First-principles data

MACE-MPA-0 (machine-learned potential) run on ZrHfCa2O6 (C2/m) finished: volume of the conventional unit cell = 258.3 Å³, number of atoms in the cell = 20
r2SCAN meta-GGA run on Cs4Au2PAs (Amm2) finished: volume of the conventional unit cell (16 atoms) = 579.1 Å³
rVV10 run on phenyl cyanide (Pc) finished: volume of the conventional unit cell (26 atoms) = 264.3 Å³
MS-PBEl run on ZrHfCa2P4 (P2/m) finished: volume of the conventional unit cell (8 atoms) = 171.7 Å³
r2SCAN meta-GGA run on Rb3K4AgF8 (C2/m) finished: volume of the conventional unit cell = 624.6 Å³, number of atoms in the cell = 32
DFT-LDA run on Ag2SrSe2 (P-3m1) finished: volume of the conventional unit cell = 114.3 Å³, number of atoms in the cell = 5, volume per atom = 22.87 Å³
MS-PBEl run on La3AsS2 (Immm) finished: volume of the conventional unit cell (12 atoms) = 322.3 Å³
r2SCAN meta-GGA run on Cr4Nb2C3 (Pnma) finished: volume of the conventional unit cell = 416.5 Å³, number of atoms in the cell = 36